formula, symmetry, theory, result
HfAu, #129, PBEsol, cell volume (Z = 2) 75.36 Å³; volume per atom 18.84 Å³
BaAl2Te4, #125, MACE-MPA-0 (machine-learned potential), cell volume V 520.7 Å³; number of atoms in the cell 14
SrPdF6, Fm-3m, HSE06, conventional cell volume 637.6 Å³; number of atoms in the cell 32
MgBeSbH, #156, HSE12, unit cell volume (Z = 1) 61.37 Å³; volume per atom 15.34 Å³
cubic Laves phase TaCo2, -, r2SCAN+D4, unit cell volume 306.2 Å³; number of atoms in the cell 24
Mg4Pt2Ag, #166, r2SCAN, "unit cell volume (hexagonal axes, 21 atoms) 378.0 Å³; volume per atom 18.00 Å³"
NbOs3, Pm-3m, PET-OMat-S (machine-learned potential), cell volume V (Z = 1) 61.04 Å³
BaZnSiO4, #173, PBE, unit cell volume (14 atoms) 215.9 Å³
tolbachite (CuCl2), -, r2SCAN, volume of the conventional unit cell 136.7 Å³; number of atoms in the cell 6
HfVO4, #113, mBEEF, unit cell volume 132.9 Å³; number of atoms in the cell 12; volume per atom 11.08 Å³
YLaCl6, #174, r2SCAN, volume of the unit cell 202.7 Å³; number of atoms in the cell 8
HfTi4Se10, C2/m, r2SCAN+D4, volume of the conventional unit cell 690.9 Å³; number of atoms in the cell 30; volume per atom 23.03 Å³
PaAu2Ge2, #12, r2SCAN, volume of the conventional unit cell 202.1 Å³; number of atoms in the cell 10
Cs9Fe2Se7, #198, r2SCAN+rVV10, cell volume 2770 Å³; number of atoms in the cell 72
Y3In3AlGaN8, #8, PBE, conventional cell volume (Z = 2) 413.8 Å³; volume per atom 12.93 Å³
Hf6CrSi2, #189, r2SCAN, conventional cell volume 171.5 Å³; number of formula units Z 1